Crystal & Symmetry & Functional & Unit-cell volume (Z = 2) [Å³] & Volume per atom [Å³] \\
\hline
CSi$_{2}$O$_{6}$ & C222 & DFT-PBEsol & 210.4 & 11.69 \\